Simulation summary

We ran r2SCAN+rVV10 on Rb6OBr2 [Fm-3m, #225] and found that its net moment is 0.00 μB/formula unit.